Computed values

According to optB86b-vdW, Cu4Si (space group No. 87) has a cell volume V (Z = 2) of 118.0 Å³ and a volume per atom of 11.80 Å³.
According to r2SCAN, RbAgCaH4 (space group I4mm) has a unit cell volume (14 atoms) of 263.3 Å³ and a volume per atom of 18.81 Å³.
According to r2SCAN, Sn3Ge2Si3 (space group Cm) has a unit cell volume of 416.4 Å³ and a number of formula units Z of 2.
At the WC level, N3VZn3 (space group No. 194) shows a unit-cell volume (14 atoms) of 164.9 Å³.
According to r2SCAN+rVV10, CuSbTe (space group C2/m) has a unit cell volume (12 atoms) of 335.9 Å³.
According to PET-OMAD-S (machine-learned potential), H6Mg2Pb (space group No. 123) has a volume of the unit cell of 112.2 Å³ and a number of formula units Z of 1.
At the PET-OMat-S+D3(BJ) (machine-learned potential) level, AlB3N4 (space group Imm2) shows a volume of the conventional unit cell (Z = 2) of 155.2 Å³ and a volume per atom of 9.698 Å³.
At the r2SCAN level, MoO4Sn (space group No. 109) shows a unit cell volume of 282.5 Å³ and a number of atoms in the cell of 24.